DFT results

At the DFT-LDA level, GaAlSb2 (R-3m) shows a conventional cell volume (hexagonal axes, 12 atoms) of 273.5 Å³.
At the GGA-PBEsol level, cubic sodium calcium bromide (NaCaBr3) (Pm-3m, no. 221) shows a conventional cell volume (5 atoms) of 173.4 Å³.